monoclinic Sn4Pd2Ba3 (C2/m) by r²SCAN → orbital-resolved DOS at EF for Ba 5d (eV⁻¹ per Ba atom) 0.42, orbital-resolved DOS at EF for Pd 4d (eV⁻¹ per Pd atom) 0.24, orbital-resolved DOS at EF for Sn 5s (eV⁻¹ per Sn atom) 0.030, orbital-resolved DOS at EF for Sn 5p (eV⁻¹ per Sn atom) 0.60
Ba2LaAl2P4 (C2/m) by r²SCAN+rVV10 → orbital-resolved DOS at EF for Ba 5d (eV⁻¹ per Ba atom) 0.72, orbital-resolved DOS at EF for La 5d (eV⁻¹ per La atom) 0.86, orbital-resolved DOS at EF for La 4f (eV⁻¹ per La atom) 0.072, orbital-resolved DOS at EF for Al 3p (eV⁻¹ per Al atom) 0.15, orbital-resolved DOS at EF for P 3p (eV⁻¹ per P atom) 0.074
hexagonal CeSrAs2 (P6_3/mmc) by r²SCAN+rVV10 → me* (∥ ab) 41 m0, electron effective mass along c 16 m0
HfPd (Cmcm) by BEEF-vdW → minimum optical phonon frequency ω_min at the Γ point (imaginary modes negative) 86.62 1/cm
B21Co16Fe58Zr5 metallic glass by r²SCAN (remark: a learned potential made the glass) → density d 7.45 g cm⁻³
rhombohedral CdMgSe2 (R3m), electron carriers by r²SCAN + SOC → thermoelectric power at 300 K and a carrier density of 1e+18 cm⁻³ -261 μV K⁻¹, thermoelectric power at 300 K and a carrier density of 1e+19 cm⁻³ -98 μV K⁻¹, thermoelectric power at 300 K and a carrier density of 1e+20 cm⁻³ -26 μV K⁻¹
triclinic Mn3Sb4N4H10O2S8 (P-1) by HSE06 → calculated minimum direct energy gap 2.15 eV, calculated E_gap with SO coupling 2.11 eV
La3YSc3Se8 (R-3m) by r²SCAN+rVV10 → ε2 at 3 eV excluding the intraband (Drude) term 2.9, ε2 at 5 eV excluding the intraband (Drude) term 8.8
hexagonal Ti4C2SbP (P-6m2), point defect Pb_Sb, 1 in 4 by r²SCAN → unit-cell edge length a 3.206 Å, cell length c 12.42 Å, mean distance between the dopant and its 12 nearest neighbours 3.073 Å, volume change per atom 0.619 %
monoclinic InAu2Sr2 (C2/c) by r²SCAN → orbital-resolved DOS at EF for Sr 4d (eV⁻¹ per Sr atom) 0.57, orbital-resolved DOS at EF for Au 5d (eV⁻¹ per Au atom) 0.094, orbital-resolved DOS at EF for In 5s (eV⁻¹ per In atom) 0.033, orbital-resolved DOS at EF for In 5p (eV⁻¹ per In atom) 1.18
trigonal Ag5NiRh4 (P3m1) by r²SCAN (remark: doubtful) → net magnetization 0.2 μ_B/atom
La2CuTi2O8 (Pc) by HSE06 → calculated minimum direct energy gap 3.14 eV, ρ_calc 5.45 g cm⁻³, energy above the convex hull of competing phases 140 meV atom⁻¹
tetragonal PdHgCs2Cl6 (I4/mmm) by r²SCAN+rVV10 → calculated bandgap 1.1 eV
orthorhombic HgGdCsSe3 (Cmcm) by HSE06 → calculated minimum direct energy gap 2.35 eV, calculated E_gap with SO coupling 2.25 eV; vs measured: band gap 2.54 eV (orthorhombic, single crystal, (010) face), band gap 2.53 eV (orthorhombic, single crystal, (001) face)
tetragonal Sn2PbSrO6 (I-42m), +3% biaxial strain in the (100) plane, other dimensions held by r²SCAN → orientationally averaged effective hole mass (harmonic average) 1.461 m0, median ħω of optical transitions 7.015 eV, total energy per atom referenced to zero strain 26.18 meV atom⁻¹, mean in-plane stress (negative in compression) 10.02 GPa
tetragonal AlInSb2 (I-42d), temperature: 600, bands: hse06, carriers: holes, doping: 19 by strained cells' levels (r²SCAN, without spin-orbit coupling) → hole deformation potential 1.7 eV
trigonal YCaLiBr6 (P-31c), point defect Br_i by r²SCAN+rVV10 with HSE06 band edges → (0/-) acceptor level above the valence band 2.06 eV, (0/-) acceptor level below the conduction band 3.15 eV
ScNi7 (Fm-3m) by r²SCAN + SOC → orbital magnetic moment of scandium with spins along the a axis -0.003 Bohr magnetons
wurtzite MgSe (P6_3mc), +2.25% uniaxial strain along [1-100] by PBEsol → minimum optical phonon frequency ω_min at the Γ point (imaginary modes negative) 54.13 1/cm
wurtzite AlN (P63mc), Ga on Al's site next to Ge on Al's site by HSE06 (remark: shallow levels aren't counted) → highest charge state in which the defect is stable 1 e, min. stable charge state -1 e
tetragonal GaCuCl4 (I-4), +2% biaxial strain in the (001) plane by r²SCAN → minimum optical phonon frequency ω_min at the Γ point (imaginary modes negative) 55.33 1/cm, direction-averaged optical dielectric constant 3.079, long-wavelength refractive index n∞ averaged over polarisation directions 1.755, refractive index difference ne − no 0.057
CN (Pnnm) by r²SCAN → C-projected mean phonon frequency 956 1/cm, N-projected mean phonon frequency 832 1/cm
Li2In2STe3 (C2) by PBEsol → minimum optical phonon frequency ω_min at the Γ point (imaginary modes negative) 46.80 1/cm, direction-averaged optical dielectric constant 7.116, long-wavelength refractive index n∞ averaged over polarisation directions 2.667
tavorite FeSO4F (P-1) by r²SCAN+U shifted to the HSE06 gap → RI (long-wavelength limit) 1.75, electronic part of the relative permittivity (εel) 3.07, real part of the complex refractive index at 589 nm 1.80, Δn (long-wavelength limit) 0.061, optical anisotropy Δn (589 nm) 0.084, Abbe's number 19
BaAgSn (P-6m2) by SevenNet-0 (machine-learned potential) (remark: doubtful: it relaxed to a cell whose proportions differ from the given one's by over 8%) → bulk modulus B0 33 GPa
warwickite-type MgScO4B by r²SCAN → elastic constant C44 52.0 GPa, elastic constant C55 112 GPa, elastic constant C66 44.1 GPa
orthorhombic GeGa2O4 (Ama2), +2% biaxial strain in the (010) plane, other dimensions held by r²SCAN (remark: without LO-TO splitting) → highest-frequency Γ mode without LO–TO splitting 881 1/cm
amorphous Si76Al8B8Mg8 oxide by r²SCAN+rVV10 (remark: a learned potential made the glass) → volumetric mass density 2.264 g cm⁻³, E 70.516 GPa, mean cation coordination number 3.976, mean bond length ⟨d⟩ 1.654 Å, per-atom formation energy -2.935 eV/atom
tetragonal SnV8 (101) surface (I4/mmm) by r²SCAN+rVV10 → surface energy σ 2.6 J m⁻²
tetragonal NpPa2AcO8 (I-4m2) by r²SCAN → net magnetization 0.0 μ_B/atom
monoclinic C16H15FN2Pd (C2/c) by r²SCAN+rVV10 → mean Bader basin volume V_Bader of N 12.9 Å³, mean Bader basin volume V_Bader of H 6.2 Å³, mean Bader basin volume V_Bader of Pd 18.4 Å³, mean Bader basin volume V_Bader of C 11.3 Å³, mean Bader basin volume V_Bader of F 15.8 Å³
vertical GaSe/Bi2Te2S heterostructure of monolayers by r²SCAN+rVV10 with HSE06 band edges (remark: this method failed a lab check: barrier for holes) → valence band offset Ev(Bi2Te2S) − Ev(GaSe) 0.703 eV